Calculated properties

crystal  symmetry  case  functional  result  expt.
CaPdP  #109  -  r2SCAN  shear modulus 36.4 GPa; E 96.4 GPa; ν 0.33; ρ_calc 4.99 g/cm^3; bulk modulus −V(∂P/∂V) 89.7 GPa; universal anisotropy index (5G_V/G_R + K_V/K_R − 6) 0.13  -
MnAl  #123  -  BEEF-vdW  lowest optical phonon frequency at Γ (imaginary shown as negative) 327.2 cm⁻¹  -
RbTlCaCl6  #149  -  r2SCAN+rVV10 shifted to the HSE06 gap  optical absorption edge at 1 μm⁻¹ (direct transitions only) 3.89 eV; calculated optical absorption onset relative to E_g 0.14 eV; optical absorption edge at 10 μm⁻¹ (direct transitions only) 4.09 eV; absorption coefficient at 589 nm from direct transitions 0.00 per μm; η_max of an ideal 0.5 μm thick solar cell (direct transitions only) 0.2 %  -
SrThF6  #148  -  r2SCAN  cell volume per atom 25.2 Å³ per atom  -
Sr3CaMn2FeO10  #107  -  HSE06  calculated bandgap E_g for a single spin orientation 1.86 eV  -
P63/mcm Ti5Si3(10-10) on I-43d Sc4C3(110)  -  -  r2SCAN+rVV10  shortest interatomic distance across the interface 2.02 angstrom  -
La2IrPt3Ga4  C222  -  r2SCAN  lattice constant a 6.064 angstrom; cell parameter along the b axis 6.070 angstrom; cell parameter along the c axis 10.47 angstrom  -
Zn2Cd2STe3  #5  -  r2SCAN  ρ_calc 5.498 g/cm^3; average nearest-neighbor distance 2.526 angstrom; lattice constant a 13.57 angstrom; cell parameter along the b axis 6.190 angstrom; cell parameter along the c axis 6.180 angstrom; conventional unit-cell parameter β 116.3 deg  -
BiTeCl  #186  -  r2SCAN and r2SCAN+rVV10  low-frequency dielectric constant 24.1  -
CoP3O9  #19  -  r2SCAN+U  EFG V_zz (Co) 18.9 ×10²¹ V/m²; η_Q(Co) 0.21; magnitude of C_Q(Co) 192 MHz; highest-frequency Co NQR line 40.9 MHz  -
wurtzite MnO  -  300 K  r2SCAN+U  lattice component of thermal conductivity (κ_l) 19 W m⁻¹ K⁻¹; lattice thermal conductivity without isotope scattering 19 W m⁻¹ K⁻¹; phonon thermal conductivity κ_ph in grains of size 100 nm 12 W m⁻¹ K⁻¹; lattice thermal diffusivity α_L 7.5 mm²/s; volumetric specific heat at constant volume 2.56 MJ/(m³ K); mode-heat-capacity-weighted average anharmonic linewidth as a percentage of frequency 1.2  MnO (Fm-3m): thermal conductivity 0.1 W/(cm K) (single crystal, 310 K, Verneuil-grown, unannealed)
MgCaPt2Al2  #164  -  MACE-MPA-0 (machine-learned potential)  G_H 33.39 GPa; E_VRH 85.68 GPa; elastic modulus C11 156.5 GPa; elastic modulus C12 76.92 GPa; elastic modulus C13 35.54 GPa; elastic modulus C33 64.34 GPa  -
Ni9SnGe2  #123  -  r2SCAN  colour parameter L* 86; CIELAB a* (+ red, − green) -1; CIE 1976 b* coordinate 9; CIE 1976 a,b chroma 9  -
HfZrTaNb5S12  #1  -  PET-MAD-S 1.6 (machine-learned potential)  cell volume per atom 21.2 Å³ per atom  -
La2Y3ScTe6  C2/m  -  r2SCAN+rVV10  distance between the nearest scandium and tellurium atoms 2.98 angstrom; distance between the nearest yttrium and tellurium atoms 3.02 angstrom; distance between the nearest lanthanum and tellurium atoms 3.18 angstrom  -
Ba2ZnF6  I4/mmm  -3% biaxial strain in the (110) plane  HSE06  calculated band gap 7.22 eV  -